- cubic NaAg₃TiS₄ (P4̄3m, no. 215): PET-MAD-S 1.6 (machine-learned potential) volume of the conventional unit cell (Z = 1) 218.6 Å³
- Hf4Mo (I4/m): r²SCAN cell volume (Z = 2) 208.4 Å³
- Sn2CdBi2 (I4/mmm): HSE06 unit cell volume 300.8 Å³, number of formula units Z 2, volume per atom 30.08 Å³
- Ni2Al3 (P63/mmc): MS2 conventional cell volume 144.4 Å³, number of formula units Z 2
- orthorhombic Al₅P₃As₂ (Imm2, no. 44): PBE unit-cell volume 437.7 Å³, number of formula units Z 2
- tetragonal BaMgS₂ (P4/nmm, no. 129): r²SCAN+rVV10 cell volume (8 atoms) 203.0 Å³
- Rb2MgC2O6 (R-3m): vdW-DF3-opt2 unit cell volume (hexagonal axes, Z = 3) 429.0 Å³, volume per atom 13.00 Å³
- orthorhombic GeC (germanium carbide) (Imm2, no. 44): r²SCAN+D3(BJ) unit cell volume 242.6 Å³, number of formula units Z 8, volume per atom 15.16 Å³
- Hf4TiS5Se5 (P3m1): PET-MAD-S 1.6+D3(BJ) (machine-learned potential) unit cell volume 346.0 Å³, number of formula units Z 1
- orthorhombic GaAl₂N₃ (Cmc2₁, no. 36): HSE06 unit cell volume 256.8 Å³, number of formula units Z 4
- cubic PdMg₃ (Pm3̄m, no. 221): PBEsol unit-cell volume 71.70 Å³, number of formula units Z 1, volume per atom 17.93 Å³
- Ni (Fm-3m): rSCAN cell volume (4 atoms) 42.11 Å³